{"formula": "Hf5Mo", "sg": "Cmmm", "xc": "PBEsol+DMFT", "Sommerfeld parameter γ [mJ/(mol K²)]": 15.126}
{"formula": "NbNiRu", "sg": "Amm2", "xc": "r²SCAN", "formation energy relative to the convex hull [meV per atom]": 51, "atomization energy per atom [eV atom⁻¹]": 6.03, "D(E_F) [per eV per atom]": 0.76, "unenhanced Sommerfeld coefficient γ [mJ/(mol K²)]": 5.34, "density [g/cm3]": 10.09}
{"formula": "Fe3Al2Si4", "sg": "Cmcm", "xc": "PBEsol+DMFT at 600 K with a fixed double counting", "relative DMFT spectral weight of the magnetic ions at the poorer gap edge (taken as 0 for no gap or a gap set by a wide band) [%]": 0.00, "electronic heat capacity coefficient by DMFT [mJ/(mol K²)]": 8.46}
{"formula": "ZrPt8", "sg": "I4/mmm", "xc": "PET-MAD, by thermodynamic integration", "melting point predicted by a universal machine-learning interatomic potential [K]": 1580, "ΔH_fus (uMLIP) [kJ/mol]": 193.5, "volume change on melting (universal potential) [%]": 6.1}
{"formula": "CoPt2Ni", "sg": "C2/m", "xc": "PBEsol+DMFT", "Sommerfeld parameter γ [mJ/(mol K²)]": 77.72}
{"formula": "FeSi64", "sg": "P-43m", "xc": "r²SCAN", "molar heat capacity at constant volume at 50 K [J/(mol K)]": 143, "molar heat capacity at constant volume at 100 K [J/(mol K)]": 481, "molar heat capacity at constant volume at 200 K [J/(mol K)]": 1020, "molar heat capacity at constant volume at 298 K [J/(mol K)]": 1287, "molar heat capacity at constant volume at 600 K [J/(mol K)]": 1528, "molar heat capacity at constant volume at 1000 K [J/(mol K)]": 1586}
{"formula": "VNi4Pt4", "sg": "I4/mmm", "xc": "r²SCAN", "formation energy relative to the convex hull [meV per atom]": 5, "atomization energy per atom [eV atom⁻¹]": 5.40, "D(E_F) [per eV per atom]": 0.72, "unenhanced Sommerfeld coefficient γ [mJ/(mol K²)]": 15.30, "density [g/cm3]": 15.2, "spin-orbit-corrected formation energy per atom [eV atom⁻¹]": -0.277}
{"formula": "In2TeSe", "sg": "P-6m2", "xc": "r2SCAN+rVV10", "vibrational entropy at 50 K [J/(mol K)]": 33.6, "vibrational entropy at 100 K [J/(mol K)]": 77.2, "vibrational entropy at 200 K [J/(mol K)]": 136.8, "vibrational entropy at 298 K [J/(mol K)]": 174.8, "vibrational entropy at 600 K [J/(mol K)]": 243.2, "vibrational entropy at 1000 K [J/(mol K)]": 294.0}
{"formula": "C15b HfNi5", "xc": "r²SCAN", "formation energy relative to the convex hull [meV per atom]": 19, "atomization energy per atom [eV atom⁻¹]": 5.25, "D(E_F) [per eV per atom]": 0.71, "unenhanced Sommerfeld coefficient γ [mJ/(mol K²)]": 10.08, "density [g/cm3]": 10.82, "spin-orbit-corrected formation energy per atom [eV atom⁻¹]": -0.316}
{"formula": "SrMg5Sn2", "sg": "Immm", "xc": "r²SCAN", "formation energy relative to the convex hull [meV per atom]": 47, "atomization energy per atom [eV atom⁻¹]": 2.41, "D(E_F) [per eV per atom]": 0.28, "unenhanced Sommerfeld coefficient γ [mJ/(mol K²)]": 5.36, "density [g/cm3]": 3.50, "spin-orbit-corrected formation energy per atom [eV atom⁻¹]": -0.301}
{"formula": "La14MgSn", "sg": "P4/mmm", "xc": "r²SCAN", "formation energy relative to the convex hull [meV per atom]": 20, "atomization energy per atom [eV atom⁻¹]": 3.89, "D(E_F) [per eV per atom]": 1.03, "unenhanced Sommerfeld coefficient γ [mJ/(mol K²)]": 38.9, "density [g/cm3]": 6.13, "spin-orbit-corrected formation energy per atom [eV atom⁻¹]": -0.138}
{"formula": "Pd2Co2Ni2Ge3", "sg": "Amm2", "xc": "PBEsol+DMFT", "Sommerfeld parameter γ [mJ/(mol K²)]": 29.142}
{"formula": "Tl2Mn2SbSe6", "sg": "C2/m", "xc": "r2SCAN+rVV10", "formation energy relative to the convex hull [meV per atom]": 30, "atomization energy per atom [eV atom⁻¹]": 3.33, "D(E_F) [per eV per atom]": 0.37, "unenhanced Sommerfeld coefficient γ [mJ/(mol K²)]": 9.7, "density [g/cm3]": 6.56, "spin-orbit-corrected formation energy per atom [eV atom⁻¹]": -0.520}
{"formula": "Ti2NiSi2", "sg": "P4/mbm", "xc": "r²SCAN", "formation energy relative to the convex hull [meV per atom]": 75, "atomization energy per atom [eV atom⁻¹]": 5.43, "D(E_F) [per eV per atom]": 0.51, "unenhanced Sommerfeld coefficient γ [mJ/(mol K²)]": 6.00, "density [g/cm3]": 5.09}
{"formula": "ThCr2Si2-type LaCo2Si2", "sg": "I4/mmm", "xc": "r²SCAN", "molar heat capacity at constant volume at 50 K [J/(mol K)]": 23.0, "molar heat capacity at constant volume at 100 K [J/(mol K)]": 60.0, "molar heat capacity at constant volume at 200 K [J/(mol K)]": 98.0, "molar heat capacity at constant volume at 298 K [J/(mol K)]": 111.0, "molar heat capacity at constant volume at 600 K [J/(mol K)]": 121.0, "molar heat capacity at constant volume at 1000 K [J/(mol K)]": 123.5}
{"formula": "SrCuSn3", "sg": "Cmcm", "xc": "r²SCAN", "formation energy relative to the convex hull [meV per atom]": 8, "atomization energy per atom [eV atom⁻¹]": 3.46, "D(E_F) [per eV per atom]": 0.33, "unenhanced Sommerfeld coefficient γ [mJ/(mol K²)]": 3.85, "density [g/cm3]": 6.46, "spin-orbit-corrected formation energy per atom [eV atom⁻¹]": -0.364}
{"formula": "HfZr2Rh", "sg": "P4/mmm", "xc": "r²SCAN", "formation energy relative to the convex hull [meV per atom]": 60, "atomization energy per atom [eV atom⁻¹]": 6.21, "D(E_F) [per eV per atom]": 1.03, "unenhanced Sommerfeld coefficient γ [mJ/(mol K²)]": 9.72, "density [g/cm3]": 9.62, "spin-orbit-corrected formation energy per atom [eV atom⁻¹]": -0.419}
{"formula": "RhPt6Au", "sg": "P4/mmm", "xc": "r²SCAN", "formation energy relative to the convex hull [meV per atom]": 25, "atomization energy per atom [eV atom⁻¹]": 5.36, "D(E_F) [per eV per atom]": 1.02, "unenhanced Sommerfeld coefficient γ [mJ/(mol K²)]": 19.20, "density [g/cm3]": 19.78, "spin-orbit-corrected formation energy per atom [eV atom⁻¹]": 0.012}
{"formula": "Cs2NaTbCl6", "sg": "Fm-3m", "xc": "r2SCAN+rVV10", "molar heat capacity at constant volume at 50 K [J/(mol K)]": 127, "molar heat capacity at constant volume at 100 K [J/(mol K)]": 189, "molar heat capacity at constant volume at 200 K [J/(mol K)]": 229, "molar heat capacity at constant volume at 298 K [J/(mol K)]": 239, "molar heat capacity at constant volume at 600 K [J/(mol K)]": 247, "molar heat capacity at constant volume at 1000 K [J/(mol K)]": 248}
{"formula": "Fr2In3", "sg": "I4/mmm", "xc": "r²SCAN", "formation energy relative to the convex hull [meV per atom]": 0.0, "D(E_F) [per eV per atom]": 0.06, "unenhanced Sommerfeld coefficient γ [mJ/(mol K²)]": 0.75, "density [g/cm3]": 6.21, "spin-orbit-corrected formation energy per atom [eV atom⁻¹]": -0.266}
{"formula": "TaNb2VN4", "sg": "P-6m2", "case": "(11-20) surface, 5.8 Å film", "xc": "PBEsol+DMFT", "Sommerfeld parameter γ [mJ/(mol K²)]": 19.352}
{"formula": "SrZn2Sn2", "sg": "I4/mmm", "xc": "r²SCAN", "formation energy relative to the convex hull [meV per atom]": 25, "atomization energy per atom [eV atom⁻¹]": 2.63, "D(E_F) [per eV per atom]": 0.22, "unenhanced Sommerfeld coefficient γ [mJ/(mol K²)]": 2.60, "density [g/cm3]": 6.25, "spin-orbit-corrected formation energy per atom [eV atom⁻¹]": -0.375}
{"formula": "Mg2In8Sn", "sg": "C2/m", "xc": "r²SCAN", "atomization energy per atom [eV atom⁻¹]": 2.37, "D(E_F) [per eV per atom]": 0.43, "unenhanced Sommerfeld coefficient γ [mJ/(mol K²)]": 11.1, "density [g/cm3]": 6.25, "spin-orbit-corrected formation energy per atom [eV atom⁻¹]": -0.020}
{"formula": "InCuHfSe3", "sg": "Cmcm", "xc": "PET-OMAD-S (machine-learned potential)", "lowest ω_opt(Γ) (< 0 if imaginary) [cm⁻¹]": 36.55, "average linear thermal expansion coefficient at 300 K [×10⁻⁶ K⁻¹]": 24.51, "Grüneisen parameter at 300 K": 1.524, "isobaric heat capacity C_p at T = 300 K [J/(mol K)]": 149.64, "entropy at 298.15 K [J/(mol K)]": 260.34}